{"compound": "BiSr2SbO6", "space_group": "R-3, #148", "system": "under an applied pressure of 2 GPa", "method": "r2SCAN+SOC", "computed Eg [eV]": 2.53}
{"compound": "CuSiPS", "space_group": "R3m", "method": "DFT (LDA)", "remark": "doubtful: the gap is so narrow that the bands may be crossed or inverted", "computed Eg [eV]": 0.04}
{"compound": "Cd2SrO3", "space_group": "Immm, #71", "method": "DD-r2SCANH with spin-orbit coupling", "computed Eg [eV]": 2.00}
{"compound": "InRbFr2I6", "space_group": "Fm-3m, #225", "method": "r2SCAN+rVV10", "computed Eg [eV]": 1.92}
{"compound": "NiRu9", "space_group": "P-6m2, #187", "method": "vdW-DF3-opt1", "computed Eg [eV]": 0.00}
{"compound": "beta-KrF2", "method": "DD-RSH-CAM", "computed Eg [eV]": 8.47}
{"compound": "Ba3FeRhO6", "space_group": "R-3c", "method": "DFT-HSE06", "computed Eg [eV]": 3.00}
{"compound": "C4H12CuN2O6", "space_group": "C2/c, #15", "method": "DFT-HSE06", "computed Eg [eV]": 4.22}